Within DFT (PBE), cubic Mg$_4$Co$_7$As$_6$ (Im-3m, cubic) is found to have a unit cell volume of 469.2 Å³ and a number of formula units Z of 2. trigonal Ag$_2$Cu$_3$In$_5$ (P3m1, trigonal) was studied in PET-OMat-S (machine-learned potential), where its unit-cell volume (Z = 1) equals 204.1 Å³ and its volume per atom equals 20.41 Å³. Within SevenNet-0 (machine-learned potential), Rb2CaBrClI2 (Immm) is found to have a volume of the conventional unit cell (14 atoms) of 580.0 Å³ and a volume per atom of 41.43 Å³. TlCuSe2 (I-42d) was studied in r2SCAN meta-GGA, where its unit cell volume (16 atoms) equals 411.0 Å³. orthorhombic Li$_2$MnO$_3$ (Immm, orthorhombic) was studied in r2SCAN+U, where its conventional cell volume (12 atoms) equals 96.24 Å³ and its volume per atom equals 8.020 Å³. Within DFT (PBEsol), orthorhombic InAl$_3$P$_3$As (Amm2, orthorhombic) is found to have a unit-cell volume (16 atoms) of 355.1 Å³. orthorhombic Y$_2$Mg$_3$Co$_2$ (Cmmm, orthorhombic) was studied in r2SCAN meta-GGA, where its volume of the unit cell equals 311.4 Å³ and its number of formula units Z equals 2. orthorhombic In$_2$GaAlP$_4$ (Pmm2, orthorhombic) was studied in DFT-LDA, where its unit-cell volume (8 atoms) equals 177.8 Å³. C4H7O4N7 (P-1) was studied in r2SCAN+rVV10, where its volume of the conventional unit cell equals 402.2 Å³, its number of atoms in the cell equals 44 and its volume per atom equals 9.140 Å³. monoclinic Ta$_2$RhPd$_6$ (C2/m, monoclinic) was studied in r2SCAN meta-GGA, where its unit cell volume equals 273.2 Å³ and its number of formula units Z equals 2. Within r2SCAN meta-GGA, trigonal cesium hexafluorostannate (P-3m1, trigonal) is found to have a cell volume of 173.2 Å³, a number of atoms in the cell of 9 and a volume per atom of 19.25 Å³. cubic Cd$_4$TeS$_3$ (Pm-3m, cubic) was studied in DFT (PBEsol), where its unit cell volume equals 172.5 Å³ and its number of formula units Z equals 1. GaAlSbAs (R3m) was studied in MACE-MPA-0 (machine-learned potential), where its volume of the unit cell (hexagonal axes, 12 atoms) equals 316.5 Å³. Ba4Zr3TiO12 (I4mm) was studied in r2SCAN meta-GGA, where its unit cell volume equals 573.6 Å³ and its number of formula units Z equals 2. Within MS1, tetragonal NbIr$_4$ (I4/m, tetragonal) is found to have a volume of the conventional unit cell (10 atoms) of 144.8 Å³. Within vdW-DF3-opt2, orthorhombic LaSO (Cmce, orthorhombic) is found to have a cell volume V of 463.1 Å³ and a number of atoms in the cell of 24. Within MACE-MPA-0+D3(BJ) (machine-learned potential), tetragonal ZnTl$_2$SiP$_4$ (I-42m, tetragonal) is found to have a unit cell volume of 361.0 Å³ and a number of formula units Z of 2. Heusler Ni$_2$NbAl was studied in PET-OMat (a learned potential that was trained on PBE), at its own relaxed structure and not DFT's, where its unit cell volume equals 214.9 Å³ and its number of atoms in the cell equals 16. triclinic MnPO$_3$F·2H$_2$O (P-1, triclinic) was studied in r2SCAN+U+rVV10, where its unit cell volume (24 atoms) equals 222.0 Å³ and its volume per atom equals 9.250 Å³. tetragonal Fe$_3$InCd$_2$ (P4/mmm, tetragonal) was studied in DFT (PBEsol), where its cell volume equals 92.89 Å³, its number of atoms in the cell equals 6 and its volume per atom equals 15.48 Å³. Within r2SCAN meta-GGA, monoclinic CuMgGe$_3$N$_5$ (P2$_1$/c, monoclinic) is found to have a volume of the unit cell (Z = 4) of 480.4 Å³. tetragonal hafnium germanate (I-4m2, tetragonal) was studied in r2SCAN meta-GGA, where its unit cell volume equals 146.1 Å³, its number of atoms in the cell equals 12 and its volume per atom equals 12.18 Å³. Within r2SCAN meta-GGA, cubic CuAu$_3$Sn$_4$Sb$_4$ (P-43m, cubic) is found to have a cell volume of 304.5 Å³, a number of formula units Z of 1 and a volume per atom of 25.38 Å³. Rh4Sb3Te5 (R3) was studied in r2SCAN+rVV10, where its volume of the unit cell (hexagonal axes, Z = 3) equals 798.8 Å³. Within r2SCAN meta-GGA, rhombohedral CaIn$_{12}$Sn$_6$ (R-3, rhombohedral) is found to have a unit cell volume (hexagonal axes) of 1603 Å³ and a number of atoms in the cell of 57. SrPd2Au4 (I4/mmm) was studied in r2SCAN meta-GGA, where its unit cell volume equals 268.4 Å³ and its number of formula units Z equals 2. Na3As-type sodium antimonide was studied in PET-OMAD-S (machine-learned potential), where its cell volume (Z = 2) equals 231.3 Å³. Within r2SCAN+rVV10, Na3AmCl6 (R3) is found to have a cell volume (hexagonal axes) of 782.1 Å³ and a number of formula units Z of 3. Within Stillinger-Weber (force field), Zn4Se2TeS (I-42m) is found to have a conventional cell volume (16 atoms) of 376.4 Å³. Within r2SCAN meta-GGA, rhombohedral Cs$_2$Nb$_3$ReO$_{12}$ (R3, rhombohedral) is found to have a cell volume (hexagonal axes) of 862.4 Å³ and a number of atoms in the cell of 54. Within r2SCAN meta-GGA, orthorhombic MgTiNb$_2$N$_4$ (Pnnm, orthorhombic) is found to have a unit cell volume (16 atoms) of 161.0 Å³. Fr2BrCl (R-3m) was studied in r2SCAN+rVV10, where its unit-cell volume (hexagonal axes) equals 563.5 Å³ and its number of formula units Z equals 3.